Compound  Symmetry  Theory  Result
Cs3IBr2  P-6m2, hexagonal  DFT-r2SCAN  volume of the unit cell (Z = 1) 311.7 Å³; volume per atom 51.95 Å³
Ru3Rh  P63/mmc, hexagonal  DFT-PBEsol  volume of the unit cell (24 atoms) 321.4 Å³; volume per atom 13.39 Å³
ScAuTe2  R-3m, rhombohedral  SG4  volume of the unit cell (hexagonal axes) 300.7 Å³; number of atoms in the cell 12; volume per atom 25.06 Å³
SnGeO4  P2/c, monoclinic  DFT-PBE  volume of the unit cell 130.8 Å³; number of atoms in the cell 12